| Compound | Symmetry | Theory | Remark | Result |
|---|---|---|---|---|
| Cu2Al2O5 | No. 33 | r2SCAN+U | - | magnetic moment 0.00 μB/formula unit |
| Ba2WO5 | No. 62 | r²SCAN | - | magnetic moment 0.00 μB per formula unit |
| LiGeSbTe3 | P3m1 | HSE | - | magnetic moment 0.00 μB per formula unit |
| CoFe | Pmm2 | GGA-PBEsol | another spin order may be lower | magnetic moment per formula unit 4.35 μB |